{"formula": "tetragonal Ti2Pt2Cu2InAl", "sg": "P-4m2", "xc": "DFT-PBEsol", "electronic DOS in a window of about ±0.2 eV centered on the Fermi energy [states/eV per atom]": 0.433, "polycrystalline shear modulus in the Voigt-Reuss-Hill approximation [GPa]": 42.74, "E_VRH [GPa]": 118.3, "elastic stiffness constant C11 [GPa]": 266.9, "elastic stiffness constant C12 [GPa]": 78.57, "elastic stiffness constant C13 [GPa]": 163.6}
{"formula": "trigonal Co2AlSi2", "sg": "P-3m1", "xc": "HLE17", "electronic DOS in a window of about ±0.2 eV centered on the Fermi energy [states/eV per atom]": 0.283}
{"formula": "ZrVS2Se2", "sg": "P-3m1", "case": "-1% biaxial strain in the (0001) plane", "xc": "rev-vdW-DF2", "remark": "doubtful: the average over energy may be far from the value at the Fermi level itself, and can even change the other way", "electronic DOS in a window of about ±0.2 eV centered on the Fermi energy [states/eV per atom]": 0.346}
{"formula": "tetragonal MgZrCu", "sg": "P4/nmm", "xc": "DFT-r2SCAN", "electronic DOS in a window of about ±0.2 eV centered on the Fermi energy [states/eV per atom]": 0.385, "polycrystalline shear modulus in the Voigt-Reuss-Hill approximation [GPa]": 46.79, "E_VRH [GPa]": 115.7, "elastic stiffness constant C11 [GPa]": 124.0, "elastic stiffness constant C12 [GPa]": 50.23, "elastic stiffness constant C13 [GPa]": 50.87}
{"formula": "B5N3As2", "sg": "Cm", "xc": "SOGGA", "electronic DOS in a window of about ±0.2 eV centered on the Fermi energy [states/eV per atom]": 0.056}
{"formula": "hexagonal Ti6GaSi", "sg": "P-6m2", "xc": "OFR2", "electronic DOS in a window of about ±0.2 eV centered on the Fermi energy [states/eV per atom]": 0.682}
{"formula": "rhombohedral Mn3Te4", "sg": "R-3m", "xc": "vdW-DF-C09", "remark": "doubtful", "electronic DOS in a window of about ±0.2 eV centered on the Fermi energy [states/eV per atom]": 0.480, "degree of spin polarisation around E_F [%]": 25.38}
{"formula": "trigonal In3TeIS", "sg": "P3m1", "xc": "DFT-PBEsol", "electronic DOS in a window of about ±0.2 eV centered on the Fermi energy [states/eV per atom]": 0.296, "polycrystalline shear modulus in the Voigt-Reuss-Hill approximation [GPa]": 9.22, "E_VRH [GPa]": 25.40, "elastic stiffness constant C11 [GPa]": 46.98, "elastic stiffness constant C12 [GPa]": 27.81, "elastic stiffness constant C13 [GPa]": 30.18}
{"formula": "trigonal BaScAu2Ga2", "sg": "P-3m1", "xc": "DFT (LDA)", "electronic DOS in a window of about ±0.2 eV centered on the Fermi energy [states/eV per atom]": 0.567}
{"formula": "orthorhombic Cu2BiSbS2H4", "sg": "Amm2", "xc": "DFT-r2SCAN", "electronic DOS in a window of about ±0.2 eV centered on the Fermi energy [states/eV per atom]": 0.052}
{"formula": "tetragonal ZrAgGe2", "sg": "P4/nmm", "xc": "MS-B86bl", "remark": "doubtful", "electronic DOS in a window of about ±0.2 eV centered on the Fermi energy [states/eV per atom]": 0.456}
{"formula": "PdFeOTe", "sg": "P4/nmm", "case": "-1% uniaxial strain along [110]", "xc": "DFT-PBEsol", "electronic DOS in a window of about ±0.2 eV centered on the Fermi energy [states/eV per atom]": 0.794, "degree of spin polarisation around E_F [%]": -38.21, "maximum site-projected spin moment [μ_B]": 2.705, "energy relative to the unstrained structure [meV per atom]": 1.044, "longitudinal stress in uniaxial tension (+) or compression (−) [GPa]": -2.284}
{"formula": "tetragonal Nb2RhNiCu2Al2", "sg": "P-4m2", "xc": "DFT-HSE06", "electronic DOS in a window of about ±0.2 eV centered on the Fermi energy [states/eV per atom]": 0.274}
{"formula": "Be2Re", "case": "(10-10) slab, approximately 11 Å thick", "xc": "DFT-r2SCAN", "electronic DOS in a window of about ±0.2 eV centered on the Fermi energy [states/eV per atom]": 0.429}
{"formula": "cubic Ni2CoSi", "sg": "F-43m", "xc": "SCAN", "electronic DOS in a window of about ±0.2 eV centered on the Fermi energy [states/eV per atom]": 1.016, "⟨v_F⟩ [10⁵ m/s]": 1.936}
{"formula": "AlB2-type NbB2", "sg": "P6/mmm", "case": "[11-20]–[0001] shear strain: +3.6%", "xc": "DFT-HSE06", "electronic DOS in a window of about ±0.2 eV centered on the Fermi energy [states/eV per atom]": 0.277, "⟨v_F⟩ [10⁵ m/s]": 9.866, "energy relative to the unstrained structure [meV per atom]": 8.613, "shear stress [GPa]": 8.798}
{"formula": "hexagonal SrMg5", "sg": "P6/mmm", "xc": "WC", "electronic DOS in a window of about ±0.2 eV centered on the Fermi energy [states/eV per atom]": 0.506}
{"formula": "YbPdAu4", "sg": "F-43m", "xc": "optB88-vdW", "remark": "doubtful", "electronic DOS in a window of about ±0.2 eV centered on the Fermi energy [states/eV per atom]": 0.220}
{"formula": "orthorhombic Mn2B2Si", "sg": "Cmmm", "case": "-1.6% equibiaxial strain in (001)", "xc": "SCAN+rVV10", "electronic DOS in a window of about ±0.2 eV centered on the Fermi energy [states/eV per atom]": 0.300, "energy relative to the unstrained structure [meV per atom]": 10.62, "mean in-plane stress σ_∥ (positive = tensile) [GPa]": -11.79}
{"formula": "tetragonal VTiSi", "sg": "I4/mmm", "xc": "HSE03", "electronic DOS in a window of about ±0.2 eV centered on the Fermi energy [states/eV per atom]": 0.600}
{"formula": "tetragonal Cr5Al4Si", "sg": "P4/mmm", "xc": "PBEsol+SOC", "electronic DOS in a window of about ±0.2 eV centered on the Fermi energy [states/eV per atom]": 0.770, "maximum site-projected spin moment [μ_B]": 2.444, "magnitude of the largest atomic orbital magnetic moment [μ_B]": 0.004}
{"formula": "rhombohedral Ti5C4O", "sg": "R-3m", "xc": "DFT-HSE06", "electronic DOS in a window of about ±0.2 eV centered on the Fermi energy [states/eV per atom]": 0.305}
{"formula": "trigonal RuCoAg2Al6", "sg": "P3m1", "xc": "DFT (LDA)", "electronic DOS in a window of about ±0.2 eV centered on the Fermi energy [states/eV per atom]": 0.348}
{"formula": "trigonal SbAuNiSn", "sg": "P3m1", "xc": "WC", "electronic DOS in a window of about ±0.2 eV centered on the Fermi energy [states/eV per atom]": 0.440, "⟨v_F⟩ [10⁵ m/s]": 7.133}